Calculated properties

We ran r²SCAN+U shifted to the HSE06 gap on tetragonal Ca2MnO4 (I4/mmm) and found that its theoretical absorption onset energy minus bandgap is 0.32 eV, its direct absorption edge (α = 10 μm⁻¹) is 3.62 eV, its coefficient of direct absorption for 589 nm light is 0.00 per μm and its ideal PCE at 0.5 μm absorber thickness (direct transitions only) is 5.6 %. When triclinic C19H15BrN2O (P-1) is calculated with r²SCAN+rVV10 shifted to the HSE06 gap, the theoretical absorption onset energy minus bandgap is 0.08 eV, the direct absorption edge (α = 10 μm⁻¹) is 2.60 eV, the coefficient of direct absorption for 589 nm light is 0.00 per μm and the ideal PCE at 0.5 μm absorber thickness (direct transitions only) is 8.8 %. We ran r²SCAN shifted to the HSE06 gap on orthorhombic LaCeTaN4 (Cmcm) and found that its theoretical absorption onset energy minus bandgap is 0.01 eV, its direct absorption edge (α = 10 μm⁻¹) is 1.69 eV, its coefficient of direct absorption for 589 nm light is 25 per μm and its ideal PCE at 0.5 μm absorber thickness (direct transitions only) is 32.9 %. We ran r²SCAN shifted to the HSE06 gap on monoclinic Ag2(HF)2(HF2)F2 (C2/c) and found that its theoretical absorption onset energy minus bandgap is 0.00 eV, its direct absorption edge (α = 10 μm⁻¹) is 0.84 eV, its coefficient of direct absorption for 589 nm light is 1.3 per μm and its ideal PCE at 0.5 μm absorber thickness (direct transitions only) is 20.4 %. We ran r²SCAN shifted to the HSE06 gap with spin–orbit coupling on orthorhombic Na2USe4 (Cmmm) and found that its theoretical absorption onset energy minus bandgap is 0.41 eV, its direct absorption edge (α = 10 μm⁻¹) is 2.02 eV, its coefficient of direct absorption for 589 nm light is 15 per μm and its ideal PCE at 0.5 μm absorber thickness (direct transitions only) is 19.9 %. We ran r²SCAN+rVV10 shifted to the HSE06 gap on trigonal Mg2Ga2Se4S (P-3m1) and found that its theoretical absorption onset energy minus bandgap is 0.85 eV, its direct absorption edge (α = 10 μm⁻¹) is 3.45 eV, its coefficient of direct absorption for 589 nm light is 0.47 per μm and its ideal PCE at 0.5 μm absorber thickness (direct transitions only) is 14.5 %. When triclinic Li2NpSnCl8 (P-1) is calculated with r²SCAN+rVV10 shifted to the HSE06 gap, the theoretical absorption onset energy minus bandgap is 0.15 eV, the direct absorption edge (α = 10 μm⁻¹) is 4.81 eV, the coefficient of direct absorption for 589 nm light is 0.00 per μm and the ideal PCE at 0.5 μm absorber thickness (direct transitions only) is 11.6 %. When triclinic Tl2LaMnBr8 (P-1) is calculated with r²SCAN+U+rVV10 shifted to the HSE06 gap, the theoretical absorption onset energy minus bandgap is 0.23 eV, the direct absorption edge (α = 10 μm⁻¹) is 1.17 eV, the coefficient of direct absorption for 589 nm light is 9.0 per μm and the ideal PCE at 0.5 μm absorber thickness (direct transitions only) is 21.2 %.